orthorhombic Sc2MgMo (space group Pmmm) was studied in r2SCAN meta-GGA, where its volume of the unit cell (Z = 1) equals 84.96 Å³.
trigonal KPtO6I (space group P312) was studied in DFT-LDA, where its volume of the unit cell (Z = 1) equals 133.7 Å³ and its volume per atom equals 14.86 Å³.